Computed values

- cubic ScCuFr₂Cl₆ (space group Fm3̄m, #225): r2SCAN+rVV10 conduction-band effective mass 8.30 mₑ
- VWCo2Sb2 (space group P-4m2): DFT-PBEsol cell volume per atom 16 A^3/atom
- monoclinic NiZnLa₂S₆ (space group P2₁/c, #14): r2SCAN+rVV10 maximum on-site magnetic moment 1.36 Bohr magnetons, magnetic polarization J 0.00 T, lowest energy among non-FM spin configurations, referenced to FM -66.8 meV per magnetic atom
- microcline AlKSi₃O₈, holes in the valence band: HSE06 + SOC (remark: The holes are so heavy that they may hop rather than move in bands, which the calculation assumes) S (600 K, doping 1e+18 cm⁻³) 766 μV/K, S (600 K, doping 1e+19 cm⁻³) 568 μV/K, S (600 K, doping 1e+20 cm⁻³) 369 μV/K, S (600 K, doping 1e+21 cm⁻³) 167 μV/K
- ZnIn3AsSe4 (space group P1): r2SCAN+rVV10 and r2SCAN highest thickness-shear piezoelectric coupling K² 1.1 %, highest e31,f under substrate clamping 0.19 C/m², energy-harvesting figure of merit FOM_max 0.35 GPa
- monoclinic K₃CrCO₇P (space group P2₁/m, #11): DFT-HSE06 max abs(m) in Cr atomic spheres 3.13 Bohr magnetons
- trigonal Rb₃N₂F₉ (space group P321, #150): r2SCAN+rVV10 shifted to the HSE06 gap zero-frequency electronic refractive index 1.38, high-frequency dielectric constant 1.91, n at 589 nm 1.39, Δn (long-wavelength limit) 0.055, birefringence at 589 nm 0.057, νd 65
- tetragonal SnMgY₂N (space group P4/mmm, #123): DFT-r2SCAN distance between the nearest magnesium and nitrogen atoms 2.19 angstrom, distance between the nearest yttrium and nitrogen atoms 2.41 angstrom, distance between the nearest yttrium and tin atoms 3.26 angstrom
- cinnabar (HgS) (space group P3₂21, #154), Nᵢ: the study of a defect (r2SCAN+rVV10, against HSE06's band edges) energy of formation of the defect with the Fermi energy at the gap centre, in the growth limit that favours it 3.82 eV, energy to form the interstitial from its elemental reservoir at a mid-gap Fermi level 2.79 eV
- Ce5B2N6 (space group C2/m): DFT-r2SCAN net spin moment 0.3 μ_B/atom
- orthorhombic Ca₂Sr₂SiGe (space group Imma, #74), biaxially strained by +3% in the (001) plane: DFT-PBEsol conduction-band effective mass 0.28 mₑ
- 1T-MoS2 (space group P-3m1), (10-10) surface: r2SCAN+rVV10 (remark: perhaps lowered by a distortion) surface energy σ 0.3 J/m^2